soluble anhydrite (calcium sulfate) (P6422), neutral missing S atom, 54-atom supercell
functional: DFT-HSE06
maximum host-atom displacement: 1.147 Å

Ni5Al3 (Cmmm)
functional: OFR2
mean atomic volume: 11 Å3/atom